monoclinic HgPb2O2Cl2 [#12] | MS1 | unit cell volume: 322.9 Å³ | number of atoms in the cell: 14
W2Ta [Cmmm] | PET-OMat-S (machine-learned potential) | volume of the conventional unit cell: 201.1 Å³ | number of formula units Z: 4 | volume per atom: 16.76 Å³
monoclinic AlGa2In3N6 [#8] | GFN1-xTB (tight binding) | cell volume: 353.9 Å³ | number of formula units Z: 2
monoclinic BiCoLa3 [#6] | r2SCAN+rVV10 | unit cell volume (10 atoms): 296.2 Å³
GdBi2AuO6 [P2/m] | r²SCAN | unit-cell volume: 150.7 Å³ | number of formula units Z: 1 | volume per atom: 15.07 Å³
cubic Sc2O3 [#206] | r²SCAN | unit cell volume: 951.2 Å³ | number of formula units Z: 16
TaNbMoNi [F-43m] | mBEEF | volume of the conventional unit cell (Z = 4): 244.0 Å³
hexagonal CoMnSi [#194] | PET-OMat-S (machine-learned potential) | cell volume V (Z = 2): 68.00 Å³
tetragonal SnMnIn [#129] | LDA | unit cell volume (Z = 2): 115.3 Å³
hexagonal BeTiB [#194] | r²SCAN | volume of the conventional unit cell (6 atoms): 58.02 Å³
Al5NP2As2 [R3m] | GFN1-xTB (tight binding) | cell volume (hexagonal axes, 30 atoms): 591.5 Å³
tetragonal InZnTiHf [#99] | HSE03 | unit cell volume: 74.26 Å³ | number of atoms in the cell: 4 | volume per atom: 18.56 Å³